DFT results

Calculations on Ga2PBi (space group I-42d) with DFT (r2SCAN) yield a unit-cell volume of 405.2 Å³ and a number of formula units Z of 4.
Calculations on BaSr2Ru3O9 (space group R3m) with DFT-PBEsol yield a unit-cell volume (hexagonal axes) of 580.6 Å³, a number of formula units Z of 3 and a volume per atom of 12.90 Å³.
Calculations on Cu3NiO6 (space group P21) with r2SCAN+U yield a unit-cell volume of 186.6 Å³ and a number of atoms in the cell of 20.
Calculations on Ti3TaNb2GeSi2 (space group Amm2) with DFT (r2SCAN) yield a unit-cell volume of 287.8 Å³ and a number of formula units Z of 2.
With r2SCAN+D3(BJ), we obtain for InAsS3 (space group C2/m) a unit-cell volume (20 atoms) of 451.0 Å³ and a volume per atom of 22.55 Å³.
With DFT (r2SCAN), we obtain for ScHf4N5 (space group I4/m) a unit-cell volume (Z = 2) of 230.2 Å³.
Calculations on Ac2MgGeO6 (space group R32) with hybrid DFT (HSE06) yield a unit-cell volume (hexagonal axes, Z = 6) of 734.4 Å³.
With PET-OMat-S+D3(BJ) (machine-learned potential), we obtain for HfVBr6 (space group P-31m) a unit-cell volume (Z = 1) of 234.5 Å³.
With hybrid DFT (HSE06), we obtain for LaPa2O6 (space group P-3m1) a unit-cell volume of 125.5 Å³ and a number of atoms in the cell of 9.
With MACE-MPA-0 (machine-learned potential), we obtain for TiO2-II (space group Pbcn) a unit-cell volume (12 atoms) of 126.9 Å³.
With r2SCAN+rVV10, we obtain for scheelite-type NaBiMo2O8 (space group I-4) a unit-cell volume of 311.0 Å³ and a number of formula units Z of 2.
With DFT (r2SCAN), we obtain for PdSnAs (space group F-43m) a unit-cell volume of 251.6 Å³ and a number of formula units Z of 4.
With PET-MAD-S 1.6 (machine-learned potential), we obtain for HfVMoSi6 (space group P2) a unit-cell volume (9 atoms) of 124.5 Å³.
With rVV10, we obtain for brownmillerite Ca2Fe2O5 a unit-cell volume (Z = 4) of 454.0 Å³.
Calculations on V7Rh (space group Im-3m) with DFT-PBEsol yield a unit-cell volume (16 atoms) of 206.4 Å³ and a volume per atom of 12.90 Å³.
With DFT-PBE, we obtain for CuAl (space group Pm-3m) a unit-cell volume (Z = 1) of 26.89 Å³ and a volume per atom of 13.44 Å³.
Calculations on vacancy-ordered double perovskite Rb2PtBr6 with PET-OMat-S (machine-learned potential) yield a unit-cell volume of 1240 Å³, a number of atoms in the cell of 36 and a volume per atom of 34.45 Å³.
Calculations on Y2NiGa (space group P21/m) with DFT (r2SCAN) yield a unit-cell volume (Z = 2) of 177.0 Å³ and a volume per atom of 22.13 Å³.
With DFT (r2SCAN), we obtain for LiMgFeO3 (space group Imm2) a unit-cell volume (Z = 2) of 107.4 Å³.
With PBEsol+U, we obtain for Lu2Ni2Ga (space group Immm) a unit-cell volume (Z = 2) of 168.9 Å³.
With DFT-PBEsol, we obtain for Cs2IrOCl5 (space group Cmcm) a unit-cell volume of 996.9 Å³, a number of formula units Z of 4 and a volume per atom of 27.69 Å³.
Calculations on MgPb2S2Se (space group I4/mmm) with DFT-PBEsol yield a unit-cell volume of 289.0 Å³ and a number of atoms in the cell of 12.
Calculations on Ba2TaNbO6 (space group Fm-3m) with r2SCAN+rVV10 yield a unit-cell volume of 547.0 Å³, a number of formula units Z of 4 and a volume per atom of 13.67 Å³.
With PBE+D3(BJ), we obtain for ZrPtS4 (space group P-1) a unit-cell volume (Z = 4) of 489.9 Å³.
With HSE12, we obtain for Mo5W3 (space group P4/mmm) a unit-cell volume of 124.1 Å³, a number of formula units Z of 1 and a volume per atom of 15.51 Å³.
With DFT (r2SCAN), we obtain for 4H-SiC a unit-cell volume of 82.56 Å³, a number of formula units Z of 4 and a volume per atom of 10.32 Å³.
Calculations on LiMgVO4 (space group Cmcm) with PBE+U yield a unit-cell volume of 312.2 Å³ and a number of formula units Z of 4.
Calculations on PtNiCu2 (space group I4/mmm) with r2SCAN+rVV10 yield a unit-cell volume (Z = 2) of 96.79 Å³.
Calculations on In2NiF5 (space group Cmcm) with PBE+U yield a unit-cell volume of 477.8 Å³ and a number of atoms in the cell of 32.
With MS2, we obtain for TiMoRu2 (space group P4/mmm) a unit-cell volume (4 atoms) of 57.49 Å³.
With SOGGA, we obtain for BiAuF6 (space group Fm-3m) a unit-cell volume of 641.2 Å³ and a number of formula units Z of 4.
With DFT-PBEsol, we obtain for ordered Ta0.5Nb0.5Co2 (space group R-3m) a unit-cell volume (hexagonal axes, 36 atoms) of 438.5 Å³.